Within r2SCAN shifted to the HSE06 gap, UAg2Na2Se4 (C2/m) is found to have a static refractive index n(0) of 2.42, an electronic part of the relative permittivity (εel) of 5.86, a real refractive index (589 nm) of 2.64, a long-wavelength birefringence of 0.175, a Δn at 589 nm of 0.299 and a lowest photon energy with direct absorption coefficient α_dir ≥ 1 μm⁻¹ of 2.31 eV.
KCdZnCl5 (C2/c) was studied in r2SCAN+rVV10, where its ΔE_hull equals 13 meV per atom, its E_coh equals 2.97 eV per atom and its theoretical density equals 3.10 g/cc.
Within DFT-r2SCAN, Sn3Zr5 (P6_3/mcm) is found to have an elastic stiffness C11 of 201 GPa, an elastic stiffness C12 of 101 GPa, an elastic stiffness C13 of 45.7 GPa, an elastic stiffness C33 of 213 GPa and an elastic stiffness C44 of 54.4 GPa.
Negative charge carriers (e⁻) in Ag3PSe4 (Pmn2_1) was studied in r2SCAN+SOC (remark: The undoped crystal's own electrons and holes change the coefficient by 10 μV/K or more up to 10¹⁸ per cm³ at 900 K, and the second set's often at heavier doping and lower temperature too. Those values hang on the gap, and on giving electrons and holes the same relaxation time. r2SCAN usually makes a gap too narrow. HSE06 gives these bands a gap of 1.40 eV), where its maximum S²σ/τ at 300 K for abs(S) ≥ 100 μV/K equals 1.7 ×10¹⁰ W/(m K² s), its maximum S²σ/τ at 600 K for abs(S) ≥ 100 μV/K equals 4.8 ×10¹⁰ W/(m K² s) and its maximum S²σ/τ at 900 K for abs(S) ≥ 100 μV/K equals 18 ×10¹⁰ W/(m K² s).
Fe4Co8GaGe3 (R-3m) was studied in DFT-r2SCAN, where its average Bader volume of Fe equals 10.4 Å^3, its average Bader volume of Co equals 11.4 Å^3, its average Bader volume of Ga equals 11.7 Å^3 and its average Bader volume of Ge equals 13.3 Å^3.
a BaH2 (001)/AlSb (110) junction was studied in r2SCAN+rVV10, where its W_sep equals 0.822 J/m², its shortest nearest-neighbour distance across the interface equals 1.64 angstrom and its dipole-induced potential shift at the interface equals -2.24 eV.
SrSn2As2 (R-3m) was studied in HSE06+SOC, where its intrinsic Seebeck coefficient along the a axis at 300 K equals -165 μV K⁻¹, its intrinsic Seebeck coefficient along the a axis at 600 K equals -132 μV K⁻¹, its intrinsic Seebeck coefficient along the a axis at 900 K equals -104 μV K⁻¹, its Sc (undoped, 300 K) equals 73 μV K⁻¹, its Sc (undoped, 600 K) equals 30 μV K⁻¹ and its Sc (undoped, 900 K) equals 23 μV K⁻¹.
WP2O7 (P2_1) was studied in DFT-HSE06, where its magnitude of the largest W magnetic moment within atomic spheres equals 0.94 μB.
Hf3N (R-3c) was studied in DFT-r2SCAN, where its unscreened intraband plasma energy equals 3.00 eV, its lowest unscreened intraband plasma energy over electric-field directions equals 2.55 eV, its lowest plasmon energy ħω_pl equals 13.89 eV, its fraction of incident sunlight absorbed by an opaque specimen equals 49 %, its visible light transmittance of a 10 nm film equals 26 % and its bandwidth of hyperbolic dispersion equals 0.00 eV.
HgCu2SiSe2S2 (C2) was studied in r2SCAN+rVV10, where its theoretical density equals 5.85 g/cc, its decomposition energy ΔEd (compound minus competing phases) equals 21 meV per atom and its E_coh equals 3.59 eV per atom.
Within DFT-r2SCAN, Pd3CdK4O8 (C2/m) is found to have a hole effective mass mh* at 9° from the (100) normal of 1.0 m_e, a hole effective mass along the b axis of 2.9 m_e and a hole mass 9° off the c-axis of 5.1 m_e.
Within DFT-r2SCAN, CaZn2 (P63/mmc) is found to have a Tc with μ* = 0.10 of 0.75 K and a Tc with μ* = 0.16 of 0.12 K.
Within DFT-r2SCAN, CrB-type nickel monoboride is found to have a formation energy of -0.2 eV per atom. Experiment gives it a formation enthalpy of -46.4 kJ/mol, or -0.24 eV/atom (orthorhombic, 298 K).
Within DFT-PBEsol, Co3Mo2 (P3m1) (under 12 GPa pressure) (remark: doubtful) is found to have a mean density of states in a window of roughly ±0.2 eV centred on EF of 1.022 states/eV per atom, a spin polarization near EF of -14.66 % and a maximum site-projected spin moment of 1.545 μB.
CsK2Hg2Br7 (I4/mmm) was studied in r2SCAN+rVV10, where its distance between the nearest mercury and bromine atoms equals 2.69 angstrom, its distance between the nearest potassium and bromine atoms equals 3.21 angstrom and its distance between the nearest cesium and bromine atoms equals 3.87 angstrom.
Within DFT-r2SCAN, Cu2SrS2 (I4_1/amd) is found to have an average electron effective mass of 0.46 m_e.